We ran r²SCAN on rhombohedral intermetallic Y₄Cu₃Ga (R-3m, No. 166) and found that its unscreened plasma energy of free electrons is 3.78 eV, its least unscreened plasma energy over polarisations is 3.72 eV, its lowest plasmon is 12.37 eV, its plasmonic quality −ε1/ε2 at 633 nm is 0.02, its sunlight absorbed by an opaque piece is 45 % and its daylight through a 10 nm film is 38 %.

When CaAg2PdF6 (C2/m) is calculated with r2SCAN+SOC (remark: The undoped crystal's own electrons and holes change the coefficient by 10 μV/K or more up to 10¹⁸ per cm³ at 900 K, and the second set's often at heavier doping and lower temperature too. Those values hang on the gap, and on giving electrons and holes the same relaxation time. r2SCAN usually makes a gap too narrow. HSE06 gives these bands a gap of 3.35 eV; The holes are so heavy that they may hop rather than move in bands, which the calculation assumes), the undoped Seebeck coefficient with scattering by density of states (900 K) is 694 μV/K.

We ran HSE06 on hexagonal Na₃Sr₃AsSb₂ (P-62m, No. 189) (at a pressure of 3 GPa) and found that its lowest optical phonon at the zone centre (negative if imaginary) is 92.68 cm⁻¹.

We ran r²SCAN on La2MnCuAs2O2 (P-4m2) (at 300 K) (remark: metallic, and in good metals electrons carry most of the heat; the lattice part leaves out scattering by electrons, so may be too high) and found that its lattice thermal conductivity (a) is 7.8 W/(m K), its lattice thermal conductivity (b) is 7.8 W/(m K) and its lattice thermal conductivity (c) is 2.6 W/(m K).

We ran r²SCAN on orthorhombic intermetallic CaPd₆Ag₅ (Immm, No. 71) and found that its interband ε2 (0.5 eV) is 61, its interband ε2 (0.75 eV) is 17, its interband ε2 (1 eV) is 15, its interband ε2 (1.25 eV) is 16, its interband ε2 (1.5 eV) is 15 and its interband ε2 (2 eV) is 15.

When the point defect Hᵢ in orthorhombic lanthanum disulphide (at the allowed chemical potentials that minimize its formation energy) is calculated with r2SCAN with HSE06 band edges, the formation energy with Fermi level in mid gap is 0.73 eV.

We ran r²SCAN on MnPd12Pt3 (P4/mmm) and found that its states at Fermi level with spin-orbit coupling is 1.35 per eV per atom.

When monoclinic Dy₂VO₅ (dysprosium vanadium oxide) (P2₁/c, No. 14) is calculated with r2SCAN+U, the formation energy is -3.46 eV/atom.

We ran HSE06 on the point defect Zr_Ta in trigonal intermetallic TaNbW₄ (P-3m1, No. 164) (1-in-6 replacement) and found that its density of states within about 0.4 eV of the Fermi level is 0.453 states/eV per atom.

We ran HSE06 on tetragonal intermetallic Co₂FeSn (P4/mmm, No. 123) and found that its elastic constant C13 is 93.91 GPa, its elastic constant C33 is 216.9 GPa, its elastic constant C44 is 116.4 GPa, its largest spin moment on one atom is 3.356 μB, its Poisson's ratio (Hill average) is 0.232 and its longitudinal speed of sound in a polycrystal is 5.330 km/s.

We ran r²SCAN on the (01-12) surface of rhombohedral SrHgS₂ (strontium mercury sulfide) (R-3m, No. 166) and found that its surface energy is 0.25 J/m2.

We ran r2SCAN+SOC on tetragonal intermetallic Fe₅Ni₂ (I4/mmm, No. 139) and found that its spin magnetisation is 2.19 T.